indium(III) phosphide (InP), shear strain of +3.6% between the [001] and [110] directions / HSE06 / lowest zone-center optical phonon frequency (negative if imaginary) 296.3 cm^-1
P63/mmc C(0001)/Pnma Sr2Si(001) interface / r2SCAN+rVV10 (remark: this method failed a lab check: work of separation) / work of separation W_sep 0.578 J/m2
Ir1 Sc6 Sn2 (space group P-62m) / r2SCAN / D_calc 5.72 g/cm^3
Al2S2IBr (space group Cm), +2.4% shear strain between [010] and [100] / PET-OMat-S+D3(BJ) (machine-learned potential) / lowest zone-center optical phonon frequency (negative if imaginary) 37.05 cm^-1
Ga8 La3 Rh3 (space group C2/m) / r2SCAN / ratio of absorption cross-section to particle volume for a small sphere suspended in water at wavelengths of 400 to 700 nm 15 μm²/μm³ / ratio of absorption cross-section to particle volume for a small sphere suspended in water at wavelengths of 700 to 1350 nm 4.3 μm²/μm³
Sn6S5Te (space group C2/m) / PBEsol / ΔE_f -0.4 eV per atom
Z phase (NbCrN), P substitutional on N, 1 of 8 replaced / vdW-DF3-opt1 / electronic density of states near the Fermi level (within about 0.4 eV) 0.423 states/eV per atom
Ca3Ag9Al2 (space group Immm) / r2SCAN / ΔE_f -0.2 eV per atom
Fe2 Mo1 P12 (space group Pbcn), vacancy on the Fe sublattice, in the growth limit that most favours this defect / r2SCAN with HSE06 band edges (remark: further charges may be stable) / formation energy at the VBM for charge state 0 3.21 eV / formation energy at the VBM for charge state -1 3.35 eV / formation energy at the VBM for charge state -2 4.17 eV
Ru1 Sc1 Zn2 (space group I4/mmm), (101) slab / r2SCAN / γ_surf 1.9 J/m2
brownmillerite dicalcium aluminate / r2SCAN / high-frequency dielectric constant 3.21 / vibrational part of the static dielectric constant 8.36 / optical refractive index 1.79 / birefringence 0.011 / below-gap reflectance 0.080 / electronic polarizability α_e 10.3 Å³ per formula unit
Cu1 La2 O6 Rh1 (space group R-3) / r2SCAN (remark: may be too low, without LO-TO splitting) / maximum phonon frequency 583 cm^-1
C2 Hf3 N2 Nb1 (space group P4mm) / WC / ΔE_f -1.3 eV per atom
Ba1 O9 Te1 W2 (space group P21), neutral vacancy on the O sublattice, Wyckoff position 2a at (0.04, 0.48, 0.83), O-rich limit / r2SCAN / formation energy before geometry optimization 3.71 eV / change in net magnetic moment 0.0 Bohr magnetons
Ag2 Cl6 Cu1 Hg1 (space group P1) / r2SCAN+rVV10 / electron effective mass along an axis tilted 7 degrees from [1−10] 3.3 m_e / electron effective mass along an axis tilted 7 degrees from [110] 21 m_e
HfTaMo4 (space group Cmmm) / HSE06 / electronic density of states near the Fermi level (within about 0.2 eV) 0.419 states/eV per atom